Within r²SCAN+U shifted to the HSE06 gap, Zn₂NiWO₆ (P2₁/c) is found to have a refractive index at 589 nm at 56° to the c axis of 2.31, a n (E ∥ b, λ = 589 nm) of 2.43 and a refractive index at 589 nm for light polarized at 22° to a of 2.46. Sr₄AuZn₃(104) surface (P4/mmm) was studied in RPBE (remark: on (104), next to Sr and Zn), where its DFT-RPBE N₂ dissociation barrier starting from the gas-phase molecule equals 0.95 eV, its DFT-RPBE N₂ dissociation barrier relative to the adsorbed molecule equals 1.06 eV, its N₂ dissociation TS energy (RPBE) equals 0.948 eV and its DFT-RPBE energy of side-by-side N₂ dissociation products equals -0.79 eV. S on F's site in Ba2Mg3F10 (C2/m) (site 4i at 0.37 0 0.26) was studied in r²SCAN with HSE06 band edges (remark: further charges may be stable), where its emission linewidth at 300 K for electron capture by the 0 charge state equals 0.69 eV. Li₂HfS₃ (C2/c) was studied in r²SCAN, where its V/N equals 17.6 Å3/atom. Within r²SCAN+U+rVV10, K₂TlCrCl₆ (P2₁/c) is found to have a separation of the two highest valence bands in the VBM spin channel of 0.00 eV. BaCaCuGe₃ (Fmmm) was studied in r²SCAN, where its absorption cross section per unit volume of a small sphere in water from 400 to 700 nm equals 11 μm²/μm³ and its absorption cross section per unit volume of a small sphere in water from 700 to 1350 nm equals 5.2 μm²/μm³. Within r²SCAN, MoPd₆Ag (P4/mmm) is found to have an avg. Bader charge (Mo) of 1.12 e, an avg. Bader charge (Pd) of -0.20 e and an avg. Bader charge (Ag) of 0.09 e. Within HSE, Zr₃S₅Te (P31m) is found to have a calculated band gap Eg of 1.35 eV. KLiBe2F6 (C2/c) was studied in HSE, where its calculated minimum direct energy gap equals 10.08 eV and its bandgap calculated with spin–orbit coupling (SOC) equals 10.08 eV. La₃GdHf₄O₁₄ (R-3m) was studied in r²SCAN, where its V/N equals 14.0 Å3/atom. Within r²SCAN, Gd₄B₃C₄(010) surface (P2/m) (Gd₂BC₂-terminated, with Gd₂B₂C₂ beneath) is found to have a vacuum work function of 3.55 eV. NaTl3Tc2O8 (C2/m) was studied in HSE, where its calculated minimum direct energy gap equals 1.41 eV.